formula; space group; theory; result
Sr4Sn4O11; Pm; r2SCAN; "gap slope with pressure 63.2 meV/GPa; theoretical gap slope with log volume -8.22 eV; theoretical least direct gap slope with log volume -7.31 eV; hydrostatic bulk modulus 130 GPa"
Cs3RuO3; Cmcm; r²SCAN+rVV10; "gap slope with pressure -2.7 meV/GPa; theoretical gap slope with log volume 0.09 eV; theoretical least direct gap slope with log volume 0.07 eV; log moment slope with log volume 0.09; hydrostatic bulk modulus 31.7 GPa"
SrLaON; P4/mmm; r2SCAN; "gap slope with pressure -38.0 meV/GPa; theoretical gap slope with log volume 4.26 eV; theoretical least direct gap slope with log volume 4.21 eV; hydrostatic bulk modulus 112 GPa"
C2H4N8O6; P-1; r²SCAN+rVV10; "gap slope with pressure -57.0 meV/GPa; theoretical gap slope with log volume 0.85 eV; theoretical least direct gap slope with log volume 1.09 eV; hydrostatic bulk modulus 14.9 GPa"
BaRh4S8; C2/m; r2SCAN; "gap slope with pressure 11.0 meV/GPa; theoretical gap slope with log volume -1.18 eV; theoretical least direct gap slope with log volume -0.72 eV; hydrostatic bulk modulus 107 GPa"
BaSrMgTeO6; F-43m; r2SCAN; "gap slope with pressure 60.5 meV/GPa; theoretical gap slope with log volume -7.90 eV; theoretical least direct gap slope with log volume -7.90 eV; hydrostatic bulk modulus 131 GPa"
Mg2Al3CrS8; R-3m; r2SCAN; "gap slope with pressure 17.5 meV/GPa; theoretical gap slope with log volume -1.54 eV; theoretical least direct gap slope with log volume -1.32 eV; log moment slope with log volume 0.30; hydrostatic bulk modulus 87.6 GPa"
AgNiF3; Pnma; r²SCAN+U; "gap slope with pressure 2.8 meV/GPa; theoretical gap slope with log volume -0.29 eV; theoretical least direct gap slope with log volume -0.29 eV; log moment slope with log volume 0.05; hydrostatic bulk modulus 103 GPa"
HfP2S6; Fdd2; r²SCAN+rVV10; "gap slope with pressure -218 meV/GPa; theoretical gap slope with log volume 2.94 eV; theoretical least direct gap slope with log volume 0.24 eV; hydrostatic bulk modulus 13.5 GPa"
C4H6N4; C2/c; r²SCAN+rVV10; "gap slope with pressure 72.1 meV/GPa; theoretical gap slope with log volume -1.01 eV; theoretical least direct gap slope with log volume -1.05 eV; hydrostatic bulk modulus 14.0 GPa"
MnPtF6; R-3; r²SCAN+U; "gap slope with pressure -36.9 meV/GPa; theoretical gap slope with log volume 0.95 eV; theoretical least direct gap slope with log volume 0.49 eV; log moment slope with log volume 0.00; hydrostatic bulk modulus 25.9 GPa"
Cu2SO4; Fddd; r²SCAN+rVV10; "gap slope with pressure -38.1 meV/GPa; theoretical gap slope with log volume 1.78 eV; theoretical least direct gap slope with log volume 1.82 eV; hydrostatic bulk modulus 46.7 GPa"
HfZrGe2O8; I-4m2; r2SCAN; "gap slope with pressure 32.8 meV/GPa; theoretical gap slope with log volume -7.04 eV; theoretical least direct gap slope with log volume -7.04 eV; hydrostatic bulk modulus 215 GPa"
RhGeS; P21; r2SCAN; "gap slope with pressure 5.0 meV/GPa; theoretical gap slope with log volume -0.70 eV; theoretical least direct gap slope with log volume -0.78 eV; hydrostatic bulk modulus 142 GPa"
Cu2NiV3(PO4)6; P1; r²SCAN+U; "gap slope with pressure 11.9 meV/GPa; theoretical gap slope with log volume -1.56 eV; theoretical least direct gap slope with log volume -1.71 eV; log moment slope with log volume 0.19; hydrostatic bulk modulus 131 GPa"
Ba2MgF6; I4/mmm; r2SCAN; "gap slope with pressure 1.2 meV/GPa; theoretical gap slope with log volume -0.08 eV; theoretical least direct gap slope with log volume -0.05 eV; hydrostatic bulk modulus 67.0 GPa"
Ba2Cu(AsO4)2; C2/m; r2SCAN; "gap slope with pressure 6.8 meV/GPa; theoretical gap slope with log volume -0.39 eV; theoretical least direct gap slope with log volume -0.60 eV; log moment slope with log volume 0.05; hydrostatic bulk modulus 56.6 GPa"
Ca5Cu2N4; P4/ncc; r2SCAN; "gap slope with pressure -8.4 meV/GPa; theoretical gap slope with log volume 0.60 eV; theoretical least direct gap slope with log volume 0.65 eV; hydrostatic bulk modulus 71.5 GPa"
Eu(SeO3)Cl; Pnma; r2SCAN; "gap slope with pressure 16.4 meV/GPa; theoretical gap slope with log volume -0.51 eV; theoretical least direct gap slope with log volume -0.52 eV; log moment slope with log volume 0.04; hydrostatic bulk modulus 31.3 GPa"
Y2GeO5; Pnma; r2SCAN; "gap slope with pressure 39.7 meV/GPa; theoretical gap slope with log volume -6.01 eV; theoretical least direct gap slope with log volume -6.44 eV; hydrostatic bulk modulus 151 GPa"
BaMgSn; Pnma; r2SCAN; "gap slope with pressure 8.5 meV/GPa; theoretical gap slope with log volume -0.29 eV; theoretical least direct gap slope with log volume -0.84 eV; hydrostatic bulk modulus 33.5 GPa"
Mn2AlCr3Se8; R-3m; r2SCAN; "gap slope with pressure 7.0 meV/GPa; theoretical gap slope with log volume -0.52 eV; theoretical least direct gap slope with log volume -1.02 eV; log moment slope with log volume 0.27; hydrostatic bulk modulus 74.2 GPa"
Tl3V5O14; P31m; r2SCAN; "gap slope with pressure -146 meV/GPa; theoretical gap slope with log volume 3.80 eV; theoretical least direct gap slope with log volume 3.64 eV; hydrostatic bulk modulus 26.0 GPa"
Ga6(BO3)5F3; P63/m; r2SCAN; "gap slope with pressure 60.2 meV/GPa; theoretical gap slope with log volume -9.15 eV; theoretical least direct gap slope with log volume -9.12 eV; hydrostatic bulk modulus 152 GPa"